According to phonons alone in r²SCAN, at 300 K, L12 Ni$_3$Ge (spin-orbit: if heavy) has a resistivity due to phonon scattering at 300 K, calculated with the r2SCAN functional and any correction for spin-orbit interaction of 37.27 micro-ohm cm and a r2SCAN electron mean free path at 300 K, including any spin-orbit correction of 10.4 nm.